HgCaO2 [R-3m]
functional: G₀W₀@r²SCAN (with r²SCAN's spin-orbit coupling added)
theoretical direct bandgap Eg,dir (G0W0 with SOC): 4.79 eV
theoretical energy difference between the lowest direct and fundamental quasiparticle gaps (G₀W₀ including spin–orbit coupling): 0.48 eV

CsTl7(TeO3)4 [P1]
functional: G₀W₀@r²SCAN (with r²SCAN's spin-orbit coupling added)
theoretical direct bandgap Eg,dir (G0W0 with SOC): 3.77 eV
theoretical energy difference between the lowest direct and fundamental quasiparticle gaps (G₀W₀ including spin–orbit coupling): 0.02 eV

Rh3TeBr7 [P3m1]
functional: G₀W₀@r²SCAN (with r²SCAN's spin-orbit coupling added)
theoretical direct bandgap Eg,dir (G0W0 with SOC): 1.96 eV
theoretical energy difference between the lowest direct and fundamental quasiparticle gaps (G₀W₀ including spin–orbit coupling): 0.00 eV

As2Te3O11 [P-1]
functional: G₀W₀@r²SCAN (with r²SCAN's spin-orbit coupling added)
theoretical direct bandgap Eg,dir (G0W0 with SOC): 5.44 eV
theoretical energy difference between the lowest direct and fundamental quasiparticle gaps (G₀W₀ including spin–orbit coupling): 0.02 eV

PdBrCl [P21]
functional: G₀W₀@r²SCAN (with r²SCAN's spin-orbit coupling added)
theoretical direct bandgap Eg,dir (G0W0 with SOC): 1.99 eV
theoretical energy difference between the lowest direct and fundamental quasiparticle gaps (G₀W₀ including spin–orbit coupling): 0.31 eV

TlSbP2S6 [P21]
functional: G₀W₀@r²SCAN (with r²SCAN's spin-orbit coupling added)
theoretical direct bandgap Eg,dir (G0W0 with SOC): 3.03 eV
theoretical energy difference between the lowest direct and fundamental quasiparticle gaps (G₀W₀ including spin–orbit coupling): 0.08 eV

KGeIO6 [P312]
functional: G₀W₀@r²SCAN (with r²SCAN's spin-orbit coupling added)
theoretical direct bandgap Eg,dir (G0W0 with SOC): 5.84 eV
theoretical energy difference between the lowest direct and fundamental quasiparticle gaps (G₀W₀ including spin–orbit coupling): 0.13 eV

Rb2HgBr2F2 [I4/mmm]
functional: G₀W₀@r²SCAN (with r²SCAN's spin-orbit coupling added)
theoretical direct bandgap Eg,dir (G0W0 with SOC): 5.17 eV
theoretical energy difference between the lowest direct and fundamental quasiparticle gaps (G₀W₀ including spin–orbit coupling): 0.79 eV

cubic perovskite HgCsF3
functional: G₀W₀@r²SCAN (with r²SCAN's spin-orbit coupling added)
theoretical direct bandgap Eg,dir (G0W0 with SOC): 5.70 eV
theoretical energy difference between the lowest direct and fundamental quasiparticle gaps (G₀W₀ including spin–orbit coupling): 2.37 eV

NaSb3O4I2 [Amm2]
functional: G₀W₀@r²SCAN (with r²SCAN's spin-orbit coupling added)
theoretical direct bandgap Eg,dir (G0W0 with SOC): 2.70 eV
theoretical energy difference between the lowest direct and fundamental quasiparticle gaps (G₀W₀ including spin–orbit coupling): 0.31 eV

BaZnSbH [P3m1]
functional: G₀W₀@r²SCAN (with r²SCAN's spin-orbit coupling added)
theoretical direct bandgap Eg,dir (G0W0 with SOC): 2.02 eV
theoretical energy difference between the lowest direct and fundamental quasiparticle gaps (G₀W₀ including spin–orbit coupling): 0.34 eV

Sr4As2BrCl [P2/m]
functional: G₀W₀@r²SCAN (with r²SCAN's spin-orbit coupling added)
theoretical direct bandgap Eg,dir (G0W0 with SOC): 2.45 eV
theoretical energy difference between the lowest direct and fundamental quasiparticle gaps (G₀W₀ including spin–orbit coupling): 0.00 eV

TlKSe [Pnma]
functional: G₀W₀@r²SCAN (with r²SCAN's spin-orbit coupling added)
theoretical direct bandgap Eg,dir (G0W0 with SOC): 1.31 eV
theoretical energy difference between the lowest direct and fundamental quasiparticle gaps (G₀W₀ including spin–orbit coupling): 0.23 eV

tetragonal BiOCl [P4/nmm]
functional: G₀W₀@r²SCAN (with r²SCAN's spin-orbit coupling added)
theoretical direct bandgap Eg,dir (G0W0 with SOC): 3.98 eV
theoretical energy difference between the lowest direct and fundamental quasiparticle gaps (G₀W₀ including spin–orbit coupling): 0.31 eV

Sr2Ba2As2Te [R-3m]
functional: G₀W₀@r²SCAN (with r²SCAN's spin-orbit coupling added)
theoretical direct bandgap Eg,dir (G0W0 with SOC): 2.57 eV
theoretical energy difference between the lowest direct and fundamental quasiparticle gaps (G₀W₀ including spin–orbit coupling): 0.03 eV

BiAgCs2Br6 [Fm-3m]
functional: G₀W₀@r²SCAN (with r²SCAN's spin-orbit coupling added)
theoretical direct bandgap Eg,dir (G0W0 with SOC): 3.01 eV
theoretical energy difference between the lowest direct and fundamental quasiparticle gaps (G₀W₀ including spin–orbit coupling): 0.67 eV

RbIO3 [R3m]
functional: G₀W₀@r²SCAN (with r²SCAN's spin-orbit coupling added)
theoretical direct bandgap Eg,dir (G0W0 with SOC): 4.89 eV
theoretical energy difference between the lowest direct and fundamental quasiparticle gaps (G₀W₀ including spin–orbit coupling): 0.00 eV

In2Sr3As4 [C2/c]
functional: G₀W₀@r²SCAN (with r²SCAN's spin-orbit coupling added)
theoretical direct bandgap Eg,dir (G0W0 with SOC): 1.45 eV
theoretical energy difference between the lowest direct and fundamental quasiparticle gaps (G₀W₀ including spin–orbit coupling): 0.00 eV

Na6MgCH4I8 [F-43m]
functional: G₀W₀@r²SCAN (with r²SCAN's spin-orbit coupling added)
theoretical direct bandgap Eg,dir (G0W0 with SOC): 5.68 eV
theoretical energy difference between the lowest direct and fundamental quasiparticle gaps (G₀W₀ including spin–orbit coupling): 0.00 eV

La2O2Se [P-3m1]
functional: G₀W₀@r²SCAN (with r²SCAN's spin-orbit coupling added)
theoretical direct bandgap Eg,dir (G0W0 with SOC): 4.59 eV
theoretical energy difference between the lowest direct and fundamental quasiparticle gaps (G₀W₀ including spin–orbit coupling): 0.73 eV

NaTlO [P21/m]
functional: G₀W₀@r²SCAN (with r²SCAN's spin-orbit coupling added)
theoretical direct bandgap Eg,dir (G0W0 with SOC): 2.91 eV
theoretical energy difference between the lowest direct and fundamental quasiparticle gaps (G₀W₀ including spin–orbit coupling): 0.76 eV

In2MgTe4 [I-4]
functional: G₀W₀@r²SCAN (with r²SCAN's spin-orbit coupling added)
theoretical direct bandgap Eg,dir (G0W0 with SOC): 2.10 eV
theoretical energy difference between the lowest direct and fundamental quasiparticle gaps (G₀W₀ including spin–orbit coupling): 0.00 eV

PdSr2O3 [Immm]
functional: G₀W₀@r²SCAN (with r²SCAN's spin-orbit coupling added)
theoretical direct bandgap Eg,dir (G0W0 with SOC): 2.55 eV
theoretical energy difference between the lowest direct and fundamental quasiparticle gaps (G₀W₀ including spin–orbit coupling): 0.40 eV

AlInK2Te4 [I-42m]
functional: G₀W₀@r²SCAN (with r²SCAN's spin-orbit coupling added)
theoretical direct bandgap Eg,dir (G0W0 with SOC): 2.76 eV
theoretical energy difference between the lowest direct and fundamental quasiparticle gaps (G₀W₀ including spin–orbit coupling): 0.29 eV